DFT results

According to r2SCAN, Y3RuIn3Sn2 [P-62m] has an elastic constant C11 of 125 GPa, an elastic constant C12 of 47.7 GPa, an elastic constant C13 of 50.4 GPa, an elastic constant C33 of 131 GPa and an elastic constant C44 of 57.4 GPa. According to r2SCAN, MgRhIn5 [P4/mmm] has a cell volume per atom of 23 Å³/atom. According to r2SCAN, NaLiScMnSe4 [P2/m] has a formation energy per atom of -1.4 eV atom⁻¹. According to r2SCAN, SrPtAs [P63/mmc] has an ε1 at 633 nm of -7.3 and an imaginary part of the relative permittivity at 633 nm of 7.4. At the HSE06 level, RbIn2UBr6 [R3] shows a maximum absolute local magnetic moment on U (atomic-sphere integration) of 2.78 Bohr magnetons. According to r2SCAN, Ni3Ir2Ga3 [Cmmm] has a worst-axis ρ0λ of 19.0 ×10⁻¹⁶ Ω m² and a current spin polarization of 25 %. At the r2SCAN level, CoNi2 [I4/mmm] shows a worst-axis ρ0λ of 9.37 ×10⁻¹⁶ Ω m² and a current spin polarization of 45 %. According to r2SCAN+rVV10, Nb2NiSe4S2 [C2/m] has a distance between the nearest nickel and sulfur atoms of 2.18 Å, a distance between the nearest nickel and selenium atoms of 2.32 Å, a distance between the nearest niobium and sulfur atoms of 2.47 Å and a distance between the nearest niobium and selenium atoms of 2.62 Å.